Calculated properties

crystal, space group, case, theory, remark, result
Al2 Ga3 Lu1 P6, "P3m1, #156", -, r2SCAN meta-GGA, without LO-TO splitting, highest optical phonon frequency at Γ 458 cm⁻¹
"amorphous TiO2-BaO (41 mol% BaO, balance TiO2)", -, -, r²SCAN with HSE06's shift, a learned potential made the glass, calculated Tauc gap 4.60 eV; refractive index at 633 nm 2.021
Ca1 F6 Na1 Y1, "P3, #143", -, MVS, doubtful, directional harmonic mean hole mass ⟨1/m_h*⟩⁻¹ 4.563 m₀
Ga3AlSe4, P63mc, at 600 K, r²SCAN+rVV10, -, 50% quantile of the κ_L-weighted phonon frequency distribution for a 100 nm grain size 66 cm⁻¹; 90% quantile of the κ_L-weighted phonon frequency distribution for a 100 nm grain size 111 cm⁻¹
Mg4 S4 Se1 Zn1, "P1, #1", -, PET-OMat-S (machine-learned potential), -, shear modulus (VRH average) 20.31 GPa; Young's modulus E in the Hill approximation 54.21 GPa; Poisson's ratio ν_H in the Hill approximation 0.335; longitudinal wave speed c_L in a polycrystal 5.558 km s⁻¹; shear sound speed (polycrystalline) 2.771 km s⁻¹; elastic-constant Debye temperature T_D 324.5 K
Al1 Ga1 Sr1 Te4, "P4/nbm, #125", -, r²SCAN+rVV10, -, B/G ratio 1.63; longitudinal acoustic velocity 3.22 km s⁻¹; v_t 1.87 km s⁻¹; mean sound velocity v_m 2.08 km s⁻¹; θ_D 194 K; κ_min 0.38 W/m-K
Al2O3, Pbcn, interstitial H, r²SCAN with HSE06 band edges, -, (+/-) defect level above the top of the valence band 5.49 eV; (+/-) defect level below the bottom of the conduction band 2.00 eV
As1 C1 Hf2, "P6_3/mmc, #194", -, r2SCAN meta-GGA, -, Hf 5d orbital occupancy per atom 2.9; C 2p orbital occupancy per atom 3.4; mean energy of the filled carbon 2p states measured from the Fermi level -3.44 eV; As 4s orbital occupancy per atom 1.5; mean energy of the filled arsenic 4s states measured from the Fermi level -11.27 eV; As 4p orbital occupancy per atom 3.8
In1 Rb3 S3, "C2/m, #12", -, r²SCAN+rVV10, -, bulk modulus B 22 GPa
S3 Se1 W2, "Pm, #6", -, HSE06+D3, -, lattice parameter along the a axis 5.495 Å; cell length b 3.175 Å; lattice parameter c 6.649 Å; ρ 8.079 g/cm3; average nearest-neighbor distance 2.409 Å; mean bond length at the Se site for 3-fold coordination 2.511 Å
ZnAs2O4, P21/c, As on Zn's site, r²SCAN+rVV10 with HSE06 band edges, further charges may be stable, (+/0) defect level above the top of the valence band 3.01 eV; (+/0) defect level below the bottom of the conduction band 1.83 eV; (0/-) defect level above the top of the valence band 3.33 eV; (0/-) defect level below the bottom of the conduction band 1.52 eV
Cu2 Mg2 Zn1, "C2/c, #15", -, r2SCAN meta-GGA, -, reflectance (λ = 450 nm) 73 %; reflectance (λ = 550 nm) 79 %; reflectance (λ = 633 nm) 80 %; reflectance (λ = 650 nm) 81 %
Ag1 O12 P3 Ti2, "R-3c, #167", -, r2SCAN meta-GGA, -, gravimetric heat capacity (T = 300 K) 0.611 J/g·K
Al1 Ga3 Se3 Te1, "P3m1, #156", "antimony atom occupying a tellurium lattice site (next to 3 Al), substitution level 1/6", rVV10, -, energy of substitution 1.38 eV
C4 Hf4 Nb1, "I4/m, #87", -, r2SCAN meta-GGA, -, ⟨ε_2^inter⟩ (800–2500 nm) 24
Ag3 Ge3 P6 Sn2, "I-43m, #217", "sulfur atom occupying a phosphorus lattice site, under the most favorable growth conditions for the defect", r²SCAN with HSE06 band edges, further charges may be stable, formation energy for E_F in the middle of the band gap 1.25 eV